- SrHf2CoP4 (P-6m2): DFT (r2SCAN) magnetic moment 0.00 μB/formula unit
- HoAuO2 (P63/mmc): DFT (r2SCAN) (remark: 4f moments left out) net magnetic moment per f.u. 0.00 Bohr magnetons
- GdO (P-3m1): DFT (r2SCAN) magnetic moment 0.00 μB/formula unit
- Zn9O8(OH)F (P21): HSE06+D3 total magnetic moment 0.00 μB per formula unit
- CoCu3Al4 (P4/mmm): N12 net magnetic moment 0.39 μB/formula unit
- CoCu7 (Fm-3m): PBEsol+SOC (remark: not the ground state) magnetic moment per formula unit 0.92 μB
- SrEuF4 (P4/mmm): DFT (r2SCAN) (remark: the magnetic order is undecided) magnetic moment per formula unit 7.00 μB
- In2SiO5 (Pnnm): r²SCAN+rVV10 magnetic moment per formula unit 0.00 μB